First-principles data

formula & symmetry & case & method & voltage for one added Al atom [V] & volume that one added Al atom takes up [Å³] & change of the cell's net moment with one Al atom added [μB] \\
\hline
Hf5Si3N & P63/mcm & interstitial Al & r2SCAN meta-GGA & -1.57 & 20.3 & 0.00 \\